1. Zr4Nb4Ni in C2/m: anisotropic Eliashberg theory in PBEsol anisotropic Eliashberg Tc 12.4 K